Simulation summary

Formula & Space group & Theory & Imaginary part of the interband dielectric function at 0.5 eV & Imaginary part of the interband dielectric function at 0.75 eV & Imaginary part of the interband dielectric function at 1 eV & Imaginary part of the interband dielectric function at 1.25 eV & Imaginary part of the interband dielectric function at 1.5 eV & Imaginary part of the interband dielectric function at 2 eV \\
\hline
ScNi4B & P6/mmm & r2SCAN & 76 & 70 & 50 & 34 & 29 & 24 \\